First-principles data

DFT (r2SCAN) predicts that K2SmMoO4(PO4) in Ibca has a unit-cell volume (Z = 8) of 1707 Å³ and a volume per atom of 16.41 Å³.